According to r2SCAN+rVV10, B₂O₅SrZn [C2] has a cell volume V of 208.4 Å³, a number of formula units Z of 2 and a volume per atom of 11.58 Å³.

At the r2SCAN meta-GGA level, C₆Ti [R-3m] shows a cell volume V (hexagonal axes, 21 atoms) of 180.8 Å³ and a volume per atom of 8.610 Å³.

At the PET-OMAD-S (machine-learned potential) level, W2MoGe2Si4 [Fmm2] shows a cell volume V of 499.0 Å³, a number of formula units Z of 4 and a volume per atom of 13.86 Å³.

According to r2SCAN meta-GGA, La₂PdZn [P2₁/m] has a cell volume V (Z = 2) of 213.3 Å³ and a volume per atom of 26.66 Å³.

At the HSE06 hybrid DFT level, SrMgHF3 [Cmc21] shows a cell volume V (Z = 4) of 317.5 Å³.

According to DFT (PBEsol), Co4InAlB4 [Cmmm] has a cell volume V (20 atoms) of 189.6 Å³.

According to HSE06 hybrid DFT, Ag₂BaS₄Si [I-42m] has a cell volume V of 372.2 Å³ and a number of formula units Z of 2.

According to r2SCAN+rVV10, KMn₂SbSe [I4mm] has a cell volume V of 259.5 Å³ and a number of formula units Z of 2.

At the r2SCAN+rVV10 level, AgBaSe₂ [P4/nmm] shows a cell volume V (8 atoms) of 209.6 Å³.

At the MACE-MPA-0 (machine-learned potential) level, LuNbO₆Pb₂ [Fm-3m] shows a cell volume V of 583.8 Å³ and a number of formula units Z of 4.

According to HSEsol, Föppl-structure lithium peroxide has a cell volume V of 62.16 Å³, a number of atoms in the cell of 8 and a volume per atom of 7.770 Å³.

According to r2SCAN meta-GGA, AgF₆Ir [I-4m2] has a cell volume V (Z = 2) of 240.0 Å³.

According to PET-OMat-S (machine-learned potential), ilmenite cadmium titanate has a cell volume V (hexagonal axes) of 368.5 Å³ and a number of formula units Z of 6.

At the r2SCAN+rVV10 level, Al₂Hg₃Te₆ [C2] shows a cell volume V of 728.2 Å³ and a number of atoms in the cell of 22.

According to r2SCAN+rVV10, thorium oxyselenide [P4/nmm] has a cell volume V of 114.1 Å³, a number of atoms in the cell of 6 and a volume per atom of 19.02 Å³.

According to DFT (PBEsol), Al₄Ni [C2/m] has a cell volume V (10 atoms) of 153.0 Å³.

At the r2SCAN meta-GGA level, Ba(ClO₃)₂·H₂O [C2/c] shows a cell volume V (48 atoms) of 659.0 Å³.

At the OFR2 level, GaNZr₂ [R-3m] shows a cell volume V (hexagonal axes) of 189.9 Å³, a number of formula units Z of 3 and a volume per atom of 15.82 Å³.

At the PET-OMAD-S (machine-learned potential) level, KNa [Pm-3m] shows a cell volume V (2 atoms) of 104.8 Å³ and a volume per atom of 52.40 Å³.

At the HISS level, Hf₃Te [I-4] shows a cell volume V of 701.8 Å³, a number of formula units Z of 8 and a volume per atom of 21.93 Å³.

At the DFT (PBEsol) level, AlMoW [I4mm] shows a cell volume V (Z = 2) of 91.89 Å³.

According to r2SCAN meta-GGA, CaF₅Ti [C2/c] has a cell volume V (28 atoms) of 416.9 Å³.

At the r2SCAN meta-GGA level, MoSiTa [Ima2] shows a cell volume V of 182.9 Å³ and a number of atoms in the cell of 12.

According to r2SCAN meta-GGA, Ag₂AlGaS₄ [I-4] has a cell volume V of 341.9 Å³, a number of formula units Z of 2 and a volume per atom of 21.37 Å³.